Simulation summary

C₁₈H₁₃N₅ [P-1, no. 2] was studied in r2SCAN+rVV10, where its electrons per atom (filled shells, C 2p) equals 2.6, its band centre from the valence band top (filled shells, C 2p) equals -5.74 eV, its electrons per atom (filled shells, H 1s) equals 0.7, its band centre from the valence band top (filled shells, H 1s) equals -6.03 eV, its electrons per atom (filled shells, N 2p) equals 3.4 and its band centre from the valence band top (filled shells, N 2p) equals -4.62 eV. Sn₂PaNiS₅ [Cmc2₁, no. 36] was studied in r2SCAN+rVV10, where its electrons per atom (filled shells, Ni 3d) equals 8.7, its band centre from the valence band top (filled shells, Ni 3d) equals -1.90 eV, its electrons per atom (filled shells, Pa 6d) equals 2.8, its electrons per atom (filled shells, Pa 5f) equals 1.7, its band centre from the valence band top (filled shells, Pa 5f) equals -2.13 eV and its electrons per atom (filled shells, Sn 5s) equals 1.8. Within r2SCAN, In₆Zn₂RhZr₂ [P4/mmm, no. 123] is found to have an electrons per atom (filled shells, In 5s) of 1.1, a band centre from the Fermi level (filled shells, In 5s) of -6.26 eV, an electrons per atom (filled shells, In 5p) of 2.1 and a band centre from the Fermi level (filled shells, In 5p) of -3.70 eV. Within r2SCAN+U+rVV10, FeCu₂Br₆ [C2/c, no. 15] is found to have an electrons per atom (filled shells, Cu 3d) of 9.7, a band centre from the Fermi level (filled shells, Cu 3d) of -2.80 eV, an electrons per atom (filled shells, Fe 3d) of 6.0, a band centre from the Fermi level (filled shells, Fe 3d) of -6.64 eV, an electrons per atom (filled shells, Br 4p) of 5.5 and a band centre from the Fermi level (filled shells, Br 4p) of -2.79 eV. IrRb₃H₆ [Fm-3m, no. 225] was studied in r2SCAN, where its electrons per atom (filled shells, Rb 4p) equals 6.0, its band centre from the valence band top (filled shells, Rb 4p) equals -10.78 eV, its electrons per atom (filled shells, Ir 5d) equals 8.2, its band centre from the valence band top (filled shells, Ir 5d) equals -0.93 eV, its electrons per atom (filled shells, H 1s) equals 1.3 and its band centre from the valence band top (filled shells, H 1s) equals -2.30 eV. Within r2SCAN+U, double perovskite ReMnCa₂O₆ is found to have an electrons per atom (filled shells, Mn 3d) of 5.2, a band centre from the Fermi level (filled shells, Mn 3d) of -3.45 eV, an electrons per atom (filled shells, Re 5d) of 4.1, a band centre from the Fermi level (filled shells, Re 5d) of -6.23 eV, an electrons per atom (filled shells, O 2p) of 5.1 and a band centre from the Fermi level (filled shells, O 2p) of -4.69 eV. Within r2SCAN+rVV10, gamma-zinc dichloride is found to have an electrons per atom (filled shells, Zn 3d) of 10, a band centre from the valence band top (filled shells, Zn 3d) of -5.05 eV, an electrons per atom (filled shells, Cl 3p) of 5.6 and a band centre from the valence band top (filled shells, Cl 3p) of -1.70 eV. MnBa₄Sb₄ [P4₂/nmc, no. 137] was studied in r2SCAN+rVV10, where its electrons per atom (filled shells, Ba 5p) equals 6.0, its band centre from the Fermi level (filled shells, Ba 5p) equals -13.27 eV, its electrons per atom (filled shells, Mn 3d) equals 5.5, its band centre from the Fermi level (filled shells, Mn 3d) equals -2.93 eV, its electrons per atom (filled shells, Sb 5s) equals 1.8 and its band centre from the Fermi level (filled shells, Sb 5s) equals -8.14 eV. Within r2SCAN, In₂La₂BaS₇ [Pbam, no. 55] is found to have an electrons per atom (filled shells, Ba 5p) of 6.0, a band centre from the valence band top (filled shells, Ba 5p) of -12.38 eV, an electrons per atom (filled shells, La 5d) of 1.7, an electrons per atom (filled shells, La 4f) of 0.2, a band centre from the valence band top (filled shells, La 4f) of -1.42 eV and an electrons per atom (filled shells, In 5s) of 0.9. NpPa₃K₄N₈ [R-3m, no. 166] was studied in r2SCAN, where its electrons per atom (filled shells, K 3p) equals 6.0, its band centre from the valence band top (filled shells, K 3p) equals -14.81 eV, its electrons per atom (filled shells, Pa 6d) equals 1.9, its band centre from the valence band top (filled shells, Pa 6d) equals -3.08 eV, its electrons per atom (filled shells, Pa 5f) equals 1.6 and its band centre from the valence band top (filled shells, Pa 5f) equals -1.89 eV. Fe₃MnBi₄O₁₂ [P1, no. 1] was studied in r2SCAN+U, where its electrons per atom (filled shells, Fe 3d) equals 5.7, its band centre from the valence band top (filled shells, Fe 3d) equals -5.95 eV, its electrons per atom (filled shells, O 2p) equals 5.1 and its band centre from the valence band top (filled shells, O 2p) equals -3.11 eV. AmAlRa₂O₅ [P2₁, no. 4] was studied in r2SCAN, where its electrons per atom (filled shells, O 2p) equals 5.1 and its band centre from the valence band top (filled shells, O 2p) equals -3.96 eV. Within r2SCAN, In₅Mg₃Ca₂ [Ibam, no. 72] is found to have an electrons per atom (filled shells, In 5s) of 1.3, a band centre from the Fermi level (filled shells, In 5s) of -5.60 eV, an electrons per atom (filled shells, In 5p) of 2.9 and a band centre from the Fermi level (filled shells, In 5p) of -2.32 eV. Within r2SCAN, SnAu₆Ag₂ [C2/m, no. 12] is found to have an electrons per atom (filled shells, Sn 5p) of 2.9 and a band centre from the Fermi level (filled shells, Sn 5p) of -4.10 eV. Within r2SCAN, TaMnCoRu [F-43m] is found to have an electrons per atom (filled shells, Ru 4d) of 7.4 and a band centre from the Fermi level (filled shells, Ru 4d) of -2.98 eV. Ga₂ZnMo [I4/mmm, no. 139] was studied in r2SCAN, where its electrons per atom (filled shells, Mo 4d) equals 5.8, its band centre from the Fermi level (filled shells, Mo 4d) equals -2.25 eV, its electrons per atom (filled shells, Zn 3d) equals 9.9, its band centre from the Fermi level (filled shells, Zn 3d) equals -7.67 eV, its electrons per atom (filled shells, Ga 4s) equals 1.0 and its band centre from the Fermi level (filled shells, Ga 4s) equals -7.29 eV. BiNbZr₂ [P4/mmm, no. 123] was studied in r2SCAN, where its electrons per atom (filled shells, Bi 6p) equals 3.5 and its band centre from the Fermi level (filled shells, Bi 6p) equals -3.53 eV. V₄CrCoO₁₂ [P1, no. 1] was studied in r2SCAN+U, where its electrons per atom (filled shells, O 2p) equals 4.8 and its band centre from the valence band top (filled shells, O 2p) equals -4.73 eV. Ga₈Zn [I4/mmm, no. 139] was studied in r2SCAN, where its electrons per atom (filled shells, Zn 3d) equals 9.9, its band centre from the Fermi level (filled shells, Zn 3d) equals -7.80 eV, its electrons per atom (filled shells, Ga 4s) equals 1.2, its band centre from the Fermi level (filled shells, Ga 4s) equals -5.30 eV, its electrons per atom (filled shells, Ga 4p) equals 1.9 and its band centre from the Fermi level (filled shells, Ga 4p) equals -4.55 eV. Ga₂CuIr₂CoHf₂ [P-4m2, no. 115] was studied in r2SCAN, where its electrons per atom (filled shells, Hf 5d) equals 3.1, its band centre from the Fermi level (filled shells, Hf 5d) equals -3.24 eV, its electrons per atom (filled shells, Co 3d) equals 7.8, its band centre from the Fermi level (filled shells, Co 3d) equals -2.34 eV, its electrons per atom (filled shells, Ir 5d) equals 8.0 and its band centre from the Fermi level (filled shells, Ir 5d) equals -3.23 eV. Within r2SCAN, IrHg₃K₂O₆ [C2/m, no. 12] is found to have an electrons per atom (filled shells, K 3p) of 5.9, a band centre from the Fermi level (filled shells, K 3p) of -13.04 eV, an electrons per atom (filled shells, Hg 5d) of 9.9, a band centre from the Fermi level (filled shells, Hg 5d) of -6.54 eV, an electrons per atom (filled shells, Ir 5d) of 6.4 and a band centre from the Fermi level (filled shells, Ir 5d) of -3.88 eV. Within r2SCAN, GaIrNiTi [F-43m, no. 216] is found to have an electrons per atom (filled shells, Ti 3d) of 2.9, a band centre from the valence band top (filled shells, Ti 3d) of -2.85 eV, an electrons per atom (filled shells, Ni 3d) of 8.8, a band centre from the valence band top (filled shells, Ni 3d) of -2.62 eV, an electrons per atom (filled shells, Ir 5d) of 8.0 and a band centre from the valence band top (filled shells, Ir 5d) of -3.61 eV. Within r2SCAN+rVV10, C₁₄H₁₅N₃S [P-1, no. 2] is found to have an electrons per atom (filled shells, C 2p) of 2.8, a band centre from the valence band top (filled shells, C 2p) of -5.03 eV, an electrons per atom (filled shells, H 1s) of 0.6, a band centre from the valence band top (filled shells, H 1s) of -5.84 eV, an electrons per atom (filled shells, N 2p) of 3.5 and a band centre from the valence band top (filled shells, N 2p) of -5.67 eV. Within r2SCAN+U+rVV10, CoC₄O₄·4H₂O [C2/c, no. 15] is found to have an electrons per atom (filled shells, Co 3d) of 7.2, a band centre from the valence band top (filled shells, Co 3d) of -2.67 eV, an electrons per atom (filled shells, H 1s) of 0.4, a band centre from the valence band top (filled shells, H 1s) of -8.22 eV, an electrons per atom (filled shells, C 2p) of 2.2 and a band centre from the valence band top (filled shells, C 2p) of -6.36 eV.